Q: What does an estimate of Ce³⁺'s light (r2SCAN+U ΔSCF and a learned potential's force constants, scaled to measurement) give for LaOBr (P4/nmm)?
A: The predicted energy of the 5d–4f luminescence of Ce³⁺ is 2.99 eV.

Task: estimate the r²SCAN result for Ag2Ru2O7 (C2/m, #12).
Answer: average on-site force constant of Ag 77 N/m, average on-site force constant of Ru 701 N/m and average on-site force constant of O 210 N/m